{"formula": "olivine-type Mg₂SiSe₄", "case": "300 K", "xc": "r²SCAN", "lattice thermal conductivity (a) [W/(m K)]": 2.0, "lattice thermal conductivity (b) [W/(m K)]": 2.5, "lattice thermal conductivity (c) [W/(m K)]": 4.0}
{"formula": "TiF₄", "sg": "No. 139", "xc": "optB86b-vdW", "volume [Å³ per atom]": 12.4}
{"formula": "Sr₄CoNbO₈", "sg": "No. 65", "case": "600 K", "xc": "r²SCAN+U", "lattice thermal conductivity (a) [W/(m K)]": 3.7, "lattice thermal conductivity (b) [W/(m K)]": 2.9, "lattice thermal conductivity (c) [W/(m K)]": 3.6}
{"formula": "R-3c InF3(01-12) on P63/mmc WSe2(0001)", "xc": "r²SCAN+rVV10", "work of separation [J/m²]": 0.307, "shortest distance across [Å]": 2.99, "interface dipole [eV]": 0.228}
{"formula": "rhombohedral perovskite LaAlO₃", "case": "shear strain of +0.75% between the [11̄00] and [112̄0] directions", "xc": "r²SCAN", "remark": "doubtful: the cell may not be fully relaxed", "lowest optical phonon at the zone centre (negative if imaginary) [cm⁻¹]": 27.81}
{"formula": "HfPbGe₂O₈", "sg": "No. 35", "xc": "r²SCAN+rVV10", "remark": "doubtful: it includes the strain energy of another functional's geometry", "formation energy [eV per atom]": -2.08}
{"formula": "Mo2PtAl9", "sg": "R3", "case": "Ga substituting for Al (site 3 of 5), 1 in 36", "xc": "r²SCAN", "lattice constant a [Å]": 4.923, "lattice constant c [Å]": 25.96, "mean distance from the doped site to its 12 nearest neighbours [Å]": 2.799, "change in volume per atom [%]": 0.045}
{"formula": "MoNi₆Al", "sg": "No. 123", "xc": "r²SCAN", "states at the Fermi level per eV per atom of its element (Mo 4d)": 2.01, "states at the Fermi level per eV per atom of its element (Ni 3d)": 0.62, "states at the Fermi level per eV per atom of its element (Al 3p)": 0.41}
{"formula": "orthorhombic Si₂N₂O(110) covered by cubic Ca₃SnO(110)", "xc": "r²SCAN+rVV10", "work of separation [J/m²]": 1.89, "shortest distance across [Å]": 2.35, "interface dipole [eV]": -2.45}
{"formula": "K₂CaCuCl₅", "sg": "No. 36", "xc": "r²SCAN", "r2SCAN gap without the coupling [eV]": 2.79}
{"formula": "SrHg₂F₈", "sg": "No. 97", "xc": "r²SCAN", "vibrational free energy (50 K) [meV/atom]": 39, "vibrational free energy (100 K) [meV/atom]": 35, "vibrational free energy (200 K) [meV/atom]": 16, "vibrational free energy (298 K) [meV/atom]": -12, "vibrational free energy (600 K) [meV/atom]": -140, "vibrational free energy (1000 K) [meV/atom]": -369}
{"formula": "Sr₂PtCu₃", "sg": "No. 25", "xc": "r²SCAN", "states at the Fermi level [per eV per atom]": 0.35}
{"formula": "Li₂Cu₂O₃", "sg": "No. 5", "xc": "r²SCAN", "density [g/cm³]": 4.90, "energy above competing phases [meV/atom]": 90, "cohesive energy [eV/atom]": 4.02}
{"formula": "Eu₄Sb₂O", "sg": "No. 139", "case": "(001) plane strained biaxially by +1.6%", "xc": "SevenNet-l3i5 (machine-learned potential)", "energy relative to the unstrained cell [meV/atom]": 3.762, "mean in-plane stress, positive in tension [GPa]": 1.274}
{"formula": "Lu2I5Cl", "sg": "C2", "xc": "r²SCAN", "calculated least direct gap [eV]": 3.37}
{"formula": "trigonal BaMg₂Bi₂(101̄1) covered by tetragonal AlGaAs₂(100) [zincblende (110)]", "xc": "r²SCAN+rVV10", "work of separation [J/m²]": 0.61, "shortest distance across [Å]": 2.58, "interface dipole [eV]": 1.11}
{"formula": "Ni₂Mn₃Fe(PO₄)₆", "sg": "No. 1", "xc": "r²SCAN+U shifted to the HSE06 gap", "refractive index at long wavelengths": 1.95, "electronic permittivity": 3.79, "refractive index at 589 nm": 2.14, "birefringence at long wavelengths": 0.059, "birefringence at 589 nm": 0.178, "onset of direct absorption at 1 per μm [eV]": 2.20}
{"formula": "La5Mg3", "sg": "Cmmm", "xc": "r²SCAN", "resistivity times mean free path along worst axis [×10⁻¹⁶ Ω m²]": 26.6, "spin polarisation of current [%]": 4}
{"formula": "Zn₂GaPN₄", "sg": "No. 82", "case": "positive charge carriers (holes)", "xc": "HSE06 + spin-orbit coupling", "highest power factor over relaxation time (with a coefficient of at least 100 microvolt per K, 300 K) [×10¹⁰ W/(m K² s)]": 19}
{"formula": "cubic AlP(100)/NaCl-type LuN(100)", "xc": "r²SCAN+rVV10 with HSE06 band edges", "valence offset (film less substrate) [eV]": 0.10, "conduction offset (film less substrate) [eV]": 1.30}
{"formula": "CaMn₂O₈", "sg": "No. 164", "xc": "DD-RSH-CAM", "calculated smallest direct gap [eV]": 4.718}
{"formula": "tetragonal Ga₂AsP(001) [zincblende (100)]/scheelite-type SrZnF₄(001)", "xc": "r²SCAN+rVV10 with HSE06 band edges", "valence offset (film less substrate) [eV]": 6.68, "conduction offset (film less substrate) [eV]": 0.782}
{"formula": "LaY₂N₃", "sg": "No. 12", "xc": "r²SCAN + spin-orbit coupling", "remark": "The undoped crystal's own electrons and holes change the coefficient by 10 μV/K or more up to 10¹⁸ per cm³ at 600 K and up to 10¹⁹ at 900 K, and the second set's often at heavier doping and lower temperature too. Those values, of which some even have their sign reversed, hang on the gap, and on giving electrons and holes the same relaxation time. r2SCAN usually makes a gap too narrow. HSE06 gives these bands a gap of 1.04 eV", "undoped Seebeck coefficient with scattering by density of states (300 K) [μV/K]": -918, "undoped Seebeck coefficient with scattering by density of states (600 K) [μV/K]": -513, "undoped Seebeck coefficient with scattering by density of states (900 K) [μV/K]": -364}
{"formula": "AlGeP", "sg": "P3m1", "case": "electrons", "xc": "r²SCAN + spin-orbit coupling", "remark": "The undoped crystal's own electrons and holes change the coefficient by 10 μV/K or more up to 10¹⁸ per cm³ at 900 K, and the second set's often at heavier doping and lower temperature too. Those values hang on the gap, and on giving electrons and holes the same relaxation time. r2SCAN usually makes a gap too narrow. HSE06 gives these bands a gap of 1.20 eV", "Seebeck coefficient at 600 K (doping 1e+18 per cm³) [μV/K]": -616, "Seebeck coefficient at 600 K (doping 1e+19 per cm³) [μV/K]": -419, "Seebeck coefficient at 600 K (doping 1e+20 per cm³) [μV/K]": -228, "Seebeck coefficient at 600 K (doping 1e+21 per cm³) [μV/K]": -85}
{"formula": "TaW₃", "sg": "No. 123", "xc": "r²SCAN", "states at the Fermi level per eV per atom of its element (Ta 5d)": 0.21, "states at the Fermi level per eV per atom of its element (W 5d)": 0.26}
{"formula": "Pt₄ZnSi₃", "sg": "No. 6", "xc": "r²SCAN", "interband ε2 (3 eV)": 19, "interband ε2 (5 eV)": 10}
{"formula": "HgAg₂SiTe₄", "sg": "No. 121", "xc": "PBEsol", "remark": "without LO-TO splitting", "highest zone-center phonon [cm⁻¹]": 339}
{"formula": "SrIr₂In₉", "sg": "No. 191", "xc": "r²SCAN", "unscreened plasma energy of free electrons [eV]": 2.94, "least unscreened plasma energy over polarisations [eV]": 2.69, "lowest plasmon [eV]": 12.36, "plasmonic quality −ε1/ε2 at 633 nm": 0.15, "sunlight absorbed by an opaque piece [%]": 40, "daylight through a 10 nm film [%]": 16}
{"formula": "Ir/GaP(110) stack", "xc": "r²SCAN", "interface energy [J/m²]": 0.62}
{"formula": "Hf₃TiRh₂", "sg": "No. 99", "xc": "r²SCAN", "reflectance (450 nm) [%]": 50, "reflectance (550 nm) [%]": 60, "reflectance (633 nm) [%]": 56, "reflectance (650 nm) [%]": 56}
{"formula": "Fe₅Al₃B₂", "sg": "No. 127", "xc": "r²SCAN", "mean Bader charge (Fe) [e]": -0.64, "mean Bader charge (Al) [e]": 1.75, "mean Bader charge (B) [e]": -1.01}
{"formula": "Ho₂Cr₂C₃", "sg": "No. 12", "xc": "r²SCAN, with independent particles", "film's extinction coefficient k at 193 nm": 1.79, "film's refractive index n at 193 nm": 1.81, "thickness for an optical density of 3 at 193 nm [nm]": 60}